| Formula | Space group | Theory | Result |
|---|---|---|---|
| MgZr7H16 | Fm-3m | DFT-r2SCAN | energy above hull 13 meV/atom; cohesive energy 3.87 eV/atom; states at Fermi level 0.27 per eV per atom; unenhanced Sommerfeld coefficient 15.4 mJ/(mol K²); density 5.16 g/cm³ |
| Ti<sub>5</sub>ScN<sub>6</sub> | #12 | DFT-r2SCAN | energy above hull 9 meV/atom; cohesive energy 6.66 eV/atom; states at Fermi level 0.36 per eV per atom; unenhanced Sommerfeld coefficient 10.2 mJ/(mol K²); density 5.23 g/cm³ |
| Pd<sub>9</sub>TiSc<sub>2</sub> | #123 | DFT-r2SCAN | energy above hull 0.0 meV/atom; cohesive energy 4.94 eV/atom; states at Fermi level 0.48 per eV per atom; unenhanced Sommerfeld coefficient 13.6 mJ/(mol K²); density 9.87 g/cm³ |
| Pt<sub>3</sub>PdRh<sub>2</sub> | #123 | DFT-r2SCAN | energy above hull 2 meV/atom; cohesive energy 5.37 eV/atom; states at Fermi level 1.40 per eV per atom; unenhanced Sommerfeld coefficient 19.86 mJ/(mol K²); density 16.84 g/cm³; formation energy with spin-orbit coupling -0.038 eV/atom |
| Sc<sub>2</sub>SiS | #166 | DFT-r2SCAN | energy above hull 81 meV/atom; cohesive energy 5.34 eV/atom; states at Fermi level 0.24 per eV per atom; unenhanced Sommerfeld coefficient 2.20 mJ/(mol K²); density 3.24 g/cm³ |
| Sn<sub>3</sub>InRh<sub>4</sub>Ba<sub>2</sub> | #115 | DFT-r2SCAN | energy above hull 12 meV/atom; cohesive energy 4.43 eV/atom; states at Fermi level 0.55 per eV per atom; unenhanced Sommerfeld coefficient 13.0 mJ/(mol K²); density 8.25 g/cm³; formation energy with spin-orbit coupling -0.624 eV/atom |
| Al<sub>4</sub>NiLu | #63 | DFT-r2SCAN | energy above hull 8 meV/atom; cohesive energy 4.44 eV/atom; states at Fermi level 0.30 per eV per atom; unenhanced Sommerfeld coefficient 4.26 mJ/(mol K²); density 5.73 g/cm³ |
| SrP3 | C2/m | DFT-r2SCAN | energy above hull 0.0 meV/atom; cohesive energy 3.77 eV/atom; states at Fermi level 0.006 per eV per atom; unenhanced Sommerfeld coefficient 0.056 mJ/(mol K²); density 3.36 g/cm³ |
| PuInOS<sub>2</sub> | #129 | DFT-r2SCAN | energy above hull 0.0 meV/atom; cohesive energy 4.83 eV/atom; states at Fermi level 0.41 per eV per atom; unenhanced Sommerfeld coefficient 4.85 mJ/(mol K²); density 7.52 g/cm³; formation energy with spin-orbit coupling -1.950 eV/atom |
| GaAgSr<sub>2</sub> | #11 | DFT-r2SCAN | energy above hull 46 meV/atom; cohesive energy 2.67 eV/atom; states at Fermi level 0.55 per eV per atom; unenhanced Sommerfeld coefficient 5.16 mJ/(mol K²); density 4.64 g/cm³ |
| Co<sub>3</sub>CrZr<sub>2</sub> | #166 | DFT-r2SCAN | energy above hull 107 meV/atom; cohesive energy 4.96 eV/atom; states at Fermi level 0.76 per eV per atom; unenhanced Sommerfeld coefficient 10.80 mJ/(mol K²); density 7.86 g/cm³ |
| TaHf<sub>2</sub>N<sub>4</sub> | #227 | DFT-r2SCAN | energy above hull 104 meV/atom; cohesive energy 7.27 eV/atom; states at Fermi level 0.39 per eV per atom; unenhanced Sommerfeld coefficient 6.44 mJ/(mol K²); density 11.08 g/cm³; formation energy with spin-orbit coupling -1.577 eV/atom |
| HfSc<sub>2</sub>Sb<sub>3</sub> | #139 | r2SCAN+rVV10 | energy above hull 48 meV/atom; cohesive energy 4.84 eV/atom; states at Fermi level 0.33 per eV per atom; unenhanced Sommerfeld coefficient 4.62 mJ/(mol K²); density 7.11 g/cm³; formation energy with spin-orbit coupling -0.924 eV/atom |
| RhNb<sub>2</sub>Ta | #40 | DFT-r2SCAN | energy above hull 0.0 meV/atom; cohesive energy 6.90 eV/atom; states at Fermi level 0.48 per eV per atom; unenhanced Sommerfeld coefficient 4.52 mJ/(mol K²); density 11.45 g/cm³; formation energy with spin-orbit coupling -0.336 eV/atom |
| ZnAuNiTi | #216 | DFT-r2SCAN | energy above hull 84 meV/atom; cohesive energy 3.88 eV/atom; states at Fermi level 0.75 per eV per atom; unenhanced Sommerfeld coefficient 7.12 mJ/(mol K²); density 10.69 g/cm³; formation energy with spin-orbit coupling -0.344 eV/atom |
| AlZn<sub>2</sub>Pt<sub>5</sub> | #55 | DFT-r2SCAN | energy above hull 12 meV/atom; cohesive energy 5.04 eV/atom; states at Fermi level 0.38 per eV per atom; unenhanced Sommerfeld coefficient 7.20 mJ/(mol K²); density 16.21 g/cm³; formation energy with spin-orbit coupling -0.638 eV/atom |
| RbN<sub>2</sub>H<sub>6</sub>S | #15 | r2SCAN+rVV10 | energy above hull 57 meV/atom; cohesive energy 3.22 eV/atom; states at Fermi level 0.01 per eV per atom; unenhanced Sommerfeld coefficient 0.2 mJ/(mol K²); density 2.08 g/cm³ |
| La6Cu5Al | Cmmm | DFT-r2SCAN | energy above hull 61 meV/atom; cohesive energy 4.04 eV/atom; states at Fermi level 0.74 per eV per atom; unenhanced Sommerfeld coefficient 21.0 mJ/(mol K²); density 6.60 g/cm³ |
| Al<sub>7</sub>Cu<sub>4</sub>Y<sub>3</sub> | #12 | DFT-r2SCAN | energy above hull 73 meV/atom; cohesive energy 4.23 eV/atom; states at Fermi level 0.36 per eV per atom; unenhanced Sommerfeld coefficient 12.0 mJ/(mol K²); density 4.79 g/cm³ |
| NiCuSe<sub>2</sub> | #2 | DFT-r2SCAN | energy above hull 33 meV/atom; cohesive energy 3.66 eV/atom; states at Fermi level 0.37 per eV per atom; unenhanced Sommerfeld coefficient 3.52 mJ/(mol K²); density 6.47 g/cm³ |
| InCu<sub>2</sub>Te<sub>2</sub>S | #9 | r2SCAN+rVV10 | energy above hull 34 meV/atom; cohesive energy 3.48 eV/atom; states at Fermi level 0.49 per eV per atom; unenhanced Sommerfeld coefficient 6.96 mJ/(mol K²); density 5.92 g/cm³; formation energy with spin-orbit coupling -0.308 eV/atom |
| Ca<sub>12</sub>Sr<sub>2</sub>Ba<sub>5</sub> | #2 | DFT-r2SCAN | energy above hull 56 meV/atom; cohesive energy 1.99 eV/atom; states at Fermi level 0.75 per eV per atom; unenhanced Sommerfeld coefficient 33.6 mJ/(mol K²); density 2.31 g/cm³ |
| Bi<sub>2</sub>PtTe | #62 | r2SCAN+rVV10 | energy above hull 130 meV/atom; cohesive energy 3.60 eV/atom; states at Fermi level 0.25 per eV per atom; unenhanced Sommerfeld coefficient 2.40 mJ/(mol K²); density 11.53 g/cm³; formation energy with spin-orbit coupling -0.089 eV/atom |
| Zn<sub>5</sub>Ti<sub>2</sub>Ge | #55 | DFT-r2SCAN | energy above hull 0.0 meV/atom; cohesive energy 2.91 eV/atom; states at Fermi level 0.38 per eV per atom; unenhanced Sommerfeld coefficient 7.28 mJ/(mol K²); density 7.05 g/cm³ |